crystal  theory  remark  electron barrier [eV]  hole barrier [eV]
AlN(000-1)/PtIn2 interface  r²SCAN with HSE06 band edges  this method failed its lab check  3.19  2.42